[optB88-vdW] ZrMo2Se8 [P-3m1]: lowest optical phonon at the zone centre (negative if imaginary) = -28.35 cm⁻¹
[r2SCAN+rVV10] ScYCsI₆ [C2]: energy above hull = 61 meV/atom, cohesive energy = 3.52 eV/atom, density = 3.98 g/cm³, formation energy with spin-orbit coupling = -1.498 eV/atom
[r2SCAN+rVV10] YbSrI₄ [P2/m]: calculated least direct gap with spin-orbit coupling = 0.35 eV
[r2SCAN+rVV10] Ac(111)/Ca₄Bi₂O(001) (remark: this method failed a lab check: work of separation): work of separation = 0.968 J/m²
[DFT-r2SCAN] Pt₅Ir [Cmmm]: elastic constant (C11) = 378 GPa, elastic constant (C12) = 242 GPa, elastic constant (C13) = 242 GPa, elastic constant (C22) = 366 GPa, elastic constant (C23) = 248 GPa, elastic constant (C33) = 377 GPa
[DFT-r2SCAN] Zn₅Ba₄As₄O₃ [Pmna]: bulk modulus = 56 GPa
[DFT-PBEsol] LiBaN [P42/mmc]: elastic constant C33 = 93.95 GPa, elastic constant C44 = 13.32 GPa, Poisson's ratio (Hill average) = 0.330, longitudinal speed of sound in a polycrystal = 4.054 km/s, transverse speed of sound in a polycrystal = 2.045 km/s, elastic Debye temperature = 251.7 K
[r2SCAN+rVV10 shifted to the HSE06 gap] Tl2LaBiSe4 [P2/m]: calculated onset above band gap = 0.69 eV, onset of direct absorption at 10 per μm = 2.35 eV, direct absorption at 589 nm = 6.0 per μm, efficiency of an ideal solar cell 0.5 μm thick by direct absorption = 15.1 %
[DFT-r2SCAN] KTaF₆ (potassium hexafluorotantalate) [R-3]: lowest optical phonon at the zone centre (negative if imaginary) = 13.42 cm⁻¹, mean electronic relative permittivity = 1.684, long-wavelength refractive index (mean over directions) = 1.298, birefringence (extraordinary less ordinary index) = 0.000
[DFT-r2SCAN] Sr3WO6 [R-3]: distance to the next valence band = 0.00 eV
[DFT-r2SCAN] GaCoTi₂ [P4/mmm]: magnetisation = 0.42 T, spin polarisation at Fermi level = 50 %
[r2SCAN+rVV10] ZnCa₂Sb₂ [Ibam]: colour CIELAB (L*) = 71, colour CIELAB (a*) = 0.00, colour CIELAB (b*) = -2, colour CIELAB (C*) = 2